When triclinic Si₃GeS₈ (P1, No. 1) is calculated with PET-MAD-S 1.6+D3(BJ) (machine-learned potential), the cell volume V (12 atoms) is 279.3 Å³. We ran HSE06 on rhombohedral Sn₂CdMgO₆ (R3, No. 146) and found that its cell volume V (hexagonal axes) is 353.7 Å³ and its number of formula units Z is 3. When cubic AlNb (P2₁3, No. 198) is calculated with WC, the cell volume V (8 atoms) is 136.4 Å³ and the volume per atom is 17.05 Å³. When tetragonal AlGa₂Zn₉ (P4/mmm, No. 123) is calculated with r2SCAN, the cell volume V is 179.9 Å³ and the number of formula units Z is 1. When tetragonal SnRh₂Ir (I4/mmm, No. 139) is calculated with PBEsol, the cell volume V is 120.5 Å³ and the number of atoms in the cell is 8. When trigonal VSe₂ (P3̄m1, No. 164) is calculated with PBE+D3(BJ), the cell volume V is 56.40 Å³ and the number of atoms in the cell is 3. When tetragonal OsLa₂O₅ (I4/m, No. 87) is calculated with PBE, the cell volume V is 489.6 Å³ and the number of atoms in the cell is 32. When HfZrTi2N4 (Cmmm) is calculated with r2SCAN, the cell volume V (16 atoms) is 172.8 Å³ and the volume per atom is 10.80 Å³. We ran r²SCAN+rVV10 on triclinic C₂₄H₂₄Cl₆Sb (P1̄, No. 2) and found that its cell volume V is 603.4 Å³ and its number of formula units Z is 1. When cubic In₃La (Pm3̄m, No. 221) is calculated with MS2, the cell volume V (Z = 1) is 105.0 Å³. We ran PW91 on TiSn3S8 (R-3m) and found that its cell volume V (hexagonal axes) is 858.8 Å³ and its number of atoms in the cell is 36. When rock-salt SnSb is calculated with LDA, the cell volume V (Z = 4) is 220.7 Å³. We ran MACE-MPA-0 (machine-learned potential) on AlTa₂C MAX phase (P6₃/mmc, No. 194) and found that its cell volume V (Z = 2) is 115.0 Å³. When cubic K₂CsSb is calculated with WC, the cell volume V (Z = 4) is 626.2 Å³. We ran HSE06 on orthorhombic VMg₂BiO₆ (Pnma, No. 62) and found that its cell volume V is 530.8 Å³ and its number of formula units Z is 4. We ran PET-OMat-S (machine-learned potential) on Ni2AuIn (P4/mmm) and found that its cell volume V (Z = 1) is 59.12 Å³. When cubic Mn₇CaO₁₂ (Im3̄, No. 204) is calculated with PBE, the cell volume V is 402.0 Å³, the number of atoms in the cell is 40 and the volume per atom is 10.05 Å³. We ran r2SCAN on orthorhombic Ga₄AgCuAs₂Te₄ (C222, No. 21) and found that its cell volume V is 643.1 Å³ and its number of atoms in the cell is 24. We ran r2SCAN on rhombohedral Co₆Nb₂Ta₅ (R3̄m, No. 166) and found that its cell volume V (hexagonal axes, 39 atoms) is 548.5 Å³. When hexagonal MoNbS₂Se₂ (P6̄m2, No. 187) is calculated with rev-vdW-DF2, the cell volume V (6 atoms) is 118.8 Å³. When rhombohedral HfCa₄As₄ (R3, No. 146) is calculated with r2SCAN, the cell volume V (hexagonal axes, 81 atoms) is 2001 Å³. We ran r2SCAN on rhombohedral SnMgPb₃Te₅ (R3m, No. 160) and found that its cell volume V (hexagonal axes) is 980.1 Å³, its number of formula units Z is 3 and its volume per atom is 32.67 Å³. When monoclinic CdZn₂Mg₂O₅ (Cm, No. 8) is calculated with LDA, the cell volume V is 247.1 Å³ and the number of formula units Z is 2. We ran LDA on rhombohedral Cd₅Se₄Te (R3m, No. 160) and found that its cell volume V (hexagonal axes, 30 atoms) is 860.8 Å³. When triclinic In₂Br₅Cl (P1, No. 1) is calculated with r²SCAN+D3(BJ), the cell volume V is 245.0 Å³ and the number of atoms in the cell is 8. When tetragonal Ru₂ScGeP (I4mm, No. 107) is calculated with PET-MAD-S 1.6 (machine-learned potential), the cell volume V (Z = 2) is 157.9 Å³. When monoclinic Mo₂HfO₈ (C2/c, No. 15) is calculated with HSE06, the cell volume V (44 atoms) is 572.0 Å³. We ran r²SCAN+D3(BJ) on spinel In₂CdO₄ (Fd3̄m, No. 227) and found that its cell volume V is 772.3 Å³ and its number of atoms in the cell is 56. When Rb2PtICl3 (Amm2) is calculated with r²SCAN+rVV10, the cell volume V (Z = 2) is 468.3 Å³. We ran r²SCAN+U on triclinic InMn₇Ag₇SmF₄₈ (P1, No. 1) and found that its cell volume V is 845.4 Å³ and its number of atoms in the cell is 64. We ran r²SCAN+U on monoclinic GaFeBi₂O₆ (P2₁/c, No. 14) and found that its cell volume V is 237.6 Å³ and its number of atoms in the cell is 20. We ran r²SCAN+D3(BJ)-ATM on orthorhombic PdRb₂SSe (Imm2, No. 44) and found that its cell volume V (10 atoms) is 274.9 Å³.